First-principles data

1. Mn₄GeP (space group Pnma, orthorhombic): DFT (r2SCAN) cell volume 333.4 Å³, number of atoms in the cell 24
2. Nb₃V₂W₄ (space group P-3m1, trigonal): DFT (r2SCAN) cell volume (9 atoms) 143.0 Å³, volume per atom 15.89 Å³
3. HfNb₂N₃ (space group I4/mmm, tetragonal): DFT (PBEsol) cell volume 130.2 Å³, number of atoms in the cell 12
4. BaHfBi2 (space group R-3m): hybrid DFT (HSE06) cell volume (hexagonal axes) 408.6 Å³, number of atoms in the cell 12
5. CdZn₄O₅ (space group Cm, monoclinic): DFT (PBEsol) cell volume 252.0 Å³, number of formula units Z 2, volume per atom 12.60 Å³
6. Cs₂CuMnCl₆ (space group I4/mmm, tetragonal): DFT (PBE) cell volume (20 atoms) 586.0 Å³
7. Li2AgIn (space group F-43m): DFT-LDA cell volume (Z = 4) 260.8 Å³
8. B2 NiAl (space group Pm-3m): rVV10 cell volume (Z = 1) 24.40 Å³
9. NiAs-type magnesium selenide (space group P6₃/mmc, hexagonal): DFT (PBE) cell volume (4 atoms) 83.71 Å³
10. hafnium germanate (space group Pmmn, orthorhombic): MACE-MPA-0 (machine-learned potential) (remark: doubtful: it relaxed to a cell whose proportions differ from the given one's by over 8%) cell volume (12 atoms) 134.8 Å³, volume per atom 11.23 Å³
11. HgScI₅ (space group I-4, tetragonal): r2SCAN+rVV10 cell volume (14 atoms) 522.9 Å³
12. KH₂N (space group Cm, monoclinic): DFT (PBEsol) cell volume 107.4 Å³, number of formula units Z 2
13. iron (space group Fm-3m, cubic): rSCAN cell volume (4 atoms) 39.60 Å³
14. cesium chloride (space group Pm-3m, cubic): PET-OMat-S+D3(BJ) (machine-learned potential) cell volume (2 atoms) 70.76 Å³
15. β-silicon triboride: DFT (r2SCAN) cell volume (64 atoms) 651.5 Å³
16. ZrMoN2 (space group P-6m2): DFT (PBE) cell volume (Z = 1) 44.16 Å³
17. rubidium hexafluorophosphate (space group Pnnm, orthorhombic): DFT (PBE) cell volume (16 atoms) 265.8 Å³
18. Cu6Ni2O7 (space group Fm-3m): DFT (r2SCAN) cell volume 577.8 Å³, number of formula units Z 4
19. HfZr₂TiSi₈ (space group Amm2, orthorhombic): PET-OMAD-S (machine-learned potential) cell volume (24 atoms) 375.1 Å³, volume per atom 15.63 Å³
20. Ca₂ZrSnS₆ (space group P2₁/c, monoclinic): DFT (PBEsol) cell volume (Z = 2) 432.9 Å³, volume per atom 21.65 Å³
21. CsRu(PO₄)₂ (space group P-3, trigonal): DFT (r2SCAN) cell volume (12 atoms) 186.5 Å³
22. Ni₃PdPt₄Sn₄ (space group Cm, monoclinic): DFT (PBEsol) cell volume 385.5 Å³, number of atoms in the cell 24, volume per atom 16.06 Å³
23. BaGa₂As₂O₇ (space group R32, rhombohedral): DFT (r2SCAN) cell volume (hexagonal axes) 622.4 Å³, number of atoms in the cell 36
24. Ni4Si7C (space group P-43m): DFT (r2SCAN) cell volume 149.4 Å³, number of formula units Z 1